LDA predicts that Al$_5$C$_3$N [P6$_3$mc] (+2% biaxial strain in the (0001) plane) has an energy relative to the unstrained cell of 11.56 meV/atom and a mean in-plane stress, positive in tension of 8.299 GPa. rigid-ion Morse (force field) predicts that ordered Sn$_{0.5}$Ge$_{0.5}$O$_2$ [Cmmm] (+3% biaxial strain in the (001) plane, other dimensions held) has an energy relative to the unstrained cell of 31.01 meV/atom and a mean in-plane stress, positive in tension of 14.31 GPa. r²SCAN gives LaGeN$_2$F [Cmcm] (-0.8% uniaxial strain along [100]) an energy relative to the unstrained cell of 0.381 meV/atom and a uniaxial stress, positive in tension of -0.964 GPa. PET-OMat-S (machine-learned potential) predicts that SiO2 [Ibam] (-2.4% biaxial strain in the (010) plane) has an energy relative to the unstrained cell of 4.012 meV/atom and a mean in-plane stress, positive in tension of -2.049 GPa. r²SCAN gives rocksalt magnesium selenide [Fm$\bar{3}$m] (-3% biaxial strain in the (001) plane, other dimensions held) an energy relative to the unstrained cell of 21.13 meV/atom and a mean in-plane stress, positive in tension of -5.974 GPa. PET-OMAD-S (machine-learned potential) gives V$_2$MgS$_6$ [C2/m] (+3% biaxial strain in the (001) plane) an energy relative to the unstrained cell of 7.992 meV/atom and a mean in-plane stress, positive in tension of 1.588 GPa. MACE-MPA-0 (machine-learned potential) predicts that Cu$_4$AgLi$_5$ [Cmmm] (-2.25% uniaxial strain along [100]) has an energy relative to the unstrained cell of 0.817 meV/atom and a uniaxial stress, positive in tension of -0.788 GPa. r²SCAN gives InAl2GaAs2Sb2 [Pm] (+1.5% biaxial strain in the (010) plane) an energy relative to the unstrained cell of 4.759 meV/atom and a mean in-plane stress, positive in tension of 1.840 GPa. AM05 predicts that ordered In$_{0.25}$Ga$_{0.75}$As [Pmm2] (+1% biaxial strain in the (010) plane) has an energy relative to the unstrained cell of 1.905 meV/atom and a mean in-plane stress, positive in tension of 1.178 GPa. PET-MAD-S 1.6+D3(BJ) (machine-learned potential) predicts that In$_2$Cu$_2$S$_3$Te [C2] (+1.2% shear strain between [100] and [010]) has an energy relative to the unstrained cell of 0.387 meV/atom and a shear stress of 0.435 GPa. SevenNet-l3i5 (machine-learned potential) predicts that Zr$_3$O [P6$_3$22] (+1% biaxial strain in the (0001) plane) has an energy relative to the unstrained cell of 1.755 meV/atom and a mean in-plane stress, positive in tension of 1.531 GPa. r2SCAN+rVV10 gives ordered In$_{0.5}$Ga$_{0.5}$Se [P3m1] (+3% shear strain between [11-20] and [0001]) an energy relative to the unstrained cell of 0.708 meV/atom and a shear stress of 0.271 GPa. PET-OMAD-S (machine-learned potential) predicts that infinite-layer CuSrO$_2$ (+1.6% biaxial strain in the (001) plane, other dimensions held) has an energy relative to the unstrained cell of 7.577 meV/atom and a mean in-plane stress, positive in tension of 5.665 GPa. PET-OMAD-S (machine-learned potential) gives GaPt$_2$Zr$_2$Sb [I$\bar{4}$2d] (+2.4% uniaxial strain along [110], other dimensions held) an energy relative to the unstrained cell of 8.211 meV/atom and a uniaxial stress, positive in tension of 5.273 GPa. r²SCAN predicts that MgPbSn4Se6 [P2/m] (+3.6% shear strain between [001] and [010]) has an energy relative to the unstrained cell of 4.245 meV/atom and a shear stress of 1.412 GPa. r2SCAN+D3(BJ) predicts that Ga$_4$Te$_2$SeS [Pm] (+1% uniaxial strain along [010]) has an energy relative to the unstrained cell of 0.686 meV/atom and a uniaxial stress, positive in tension of 0.821 GPa. Stillinger-Weber (force field) gives Hg6ZnS2Se5 [R3m] (+1.12% shear strain between [0001] and [1-100]) an energy relative to the unstrained cell of 0.190 meV/atom and a shear stress of 0.196 GPa. PBEsol predicts that Zn$_3$Hg$_2$SSe$_4$ [R3m] (+2.4% biaxial strain in the (11-20) plane) has an energy relative to the unstrained cell of 8.727 meV/atom and a mean in-plane stress, positive in tension of 2.393 GPa. r2SCAN+D3(BJ) predicts that BiSrAsO$_6$ [P312] (+1.2% biaxial strain in the (0001) plane) has an energy relative to the unstrained cell of 3.607 meV/atom and a mean in-plane stress, positive in tension of 3.392 GPa. PET-MAD-S 1.6 (machine-learned potential) predicts that Li$_2$KF$_3$ [Immm] (+1.6% biaxial strain in the (010) plane, other dimensions held) has an energy relative to the unstrained cell of 2.078 meV/atom and a mean in-plane stress, positive in tension of 1.741 GPa. PBEsol predicts that double perovskite ScBa$_2$SbO$_6$ (+1.5% biaxial strain in the (001) plane) has an energy relative to the unstrained cell of 5.718 meV/atom and a mean in-plane stress, positive in tension of 4.314 GPa. MS1 predicts that Ruddlesden-Popper barium orthostannate (+4.5% uniaxial strain along [100], other dimensions held) has an energy relative to the unstrained cell of 15.44 meV/atom and a uniaxial stress, positive in tension of 6.769 GPa. GFN1-xTB (tight binding) predicts that Al$_3$GaPAs$_3$ [Cm] (-0.5% biaxial strain in the (010) plane) has an energy relative to the unstrained cell of 0.424 meV/atom and a mean in-plane stress, positive in tension of -0.618 GPa. GFN1-xTB (tight binding) predicts that ordered Sn$_{0.125}$Ge$_{0.8125}$Si$_{0.0625}$ [P3m1] (+5.4% shear strain between [0001] and [11-20]) has an energy relative to the unstrained cell of 5.526 meV/atom and a shear stress of 1.298 GPa.